Simulation summary

We ran r²SCAN+rVV10 on C20H12Cl2HgN2 (space group P2/c) and found that its electric field gradient V_zz at N is -6.88 ×10²¹ V/m², its quadrupole asymmetry parameter for nitrogen is 0.20, its magnitude of C_Q(N) is 3.40 MHz, its highest-frequency N NQR line is 2.72 MHz, its electric field gradient V_zz at Cl is 19.2 ×10²¹ V/m² and its quadrupole asymmetry parameter for chlorine is 0.03.